Simulation summary

Within r2SCAN, TbTiSi [P4/nmm] is found to have an optical reflectivity R at 450 nm of 51 %, an optical reflectivity R at 550 nm of 47 %, an optical reflectivity R at 633 nm of 47 % and an optical reflectivity R at 650 nm of 46 %.

Within r2SCAN, HfCoRu2C [P4/mmm] is found to have an optical reflectivity R at 450 nm of 53 %, an optical reflectivity R at 550 nm of 49 %, an optical reflectivity R at 633 nm of 48 % and an optical reflectivity R at 650 nm of 48 %.

Mg4RhPt3 [I4/mmm] was studied in r2SCAN, where its optical reflectivity R at 450 nm equals 59 %, its optical reflectivity R at 550 nm equals 66 %, its optical reflectivity R at 633 nm equals 68 % and its optical reflectivity R at 650 nm equals 68 %.

Within r2SCAN, Ba2Ag3Zn4Sn [P-4m2] is found to have an optical reflectivity R at 450 nm of 62 %, an optical reflectivity R at 550 nm of 68 %, an optical reflectivity R at 633 nm of 68 % and an optical reflectivity R at 650 nm of 68 %.

LaMgGa [Pnma] was studied in r2SCAN, where its optical reflectivity R at 450 nm equals 64 %, its optical reflectivity R at 550 nm equals 62 %, its optical reflectivity R at 633 nm equals 60 % and its optical reflectivity R at 650 nm equals 60 %.

Within r2SCAN, Pd9In2Te [P4/mmm] is found to have an optical reflectivity R at 450 nm of 62 %, an optical reflectivity R at 550 nm of 63 %, an optical reflectivity R at 633 nm of 63 % and an optical reflectivity R at 650 nm of 63 %.

RhSbSe [Pmn21] was studied in r2SCAN, where its optical reflectivity R at 450 nm equals 51 %, its optical reflectivity R at 550 nm equals 49 %, its optical reflectivity R at 633 nm equals 49 % and its optical reflectivity R at 650 nm equals 49 %.

Mn2Pd3 [I4/mmm] was studied in r2SCAN, where its optical reflectivity R at 450 nm equals 62 %, its optical reflectivity R at 550 nm equals 62 %, its optical reflectivity R at 633 nm equals 60 % and its optical reflectivity R at 650 nm equals 59 %.

BaScAu2Sb2 [P-3m1] was studied in r²SCAN+rVV10, where its optical reflectivity R at 450 nm equals 43 %, its optical reflectivity R at 550 nm equals 45 %, its optical reflectivity R at 633 nm equals 49 % and its optical reflectivity R at 650 nm equals 49 %.

hexagonal lutetium(III) hydride was studied in r2SCAN, where its optical reflectivity R at 450 nm equals 32 %, its optical reflectivity R at 550 nm equals 28 %, its optical reflectivity R at 633 nm equals 27 % and its optical reflectivity R at 650 nm equals 27 %.

Pt2Cu3Ga8 [Cmmm] was studied in r2SCAN, where its optical reflectivity R at 450 nm equals 62 %, its optical reflectivity R at 550 nm equals 64 %, its optical reflectivity R at 633 nm equals 64 % and its optical reflectivity R at 650 nm equals 64 %.

Pd2CuAl [I4/mmm] was studied in r2SCAN, where its optical reflectivity R at 450 nm equals 53 %, its optical reflectivity R at 550 nm equals 57 %, its optical reflectivity R at 633 nm equals 61 % and its optical reflectivity R at 650 nm equals 62 %.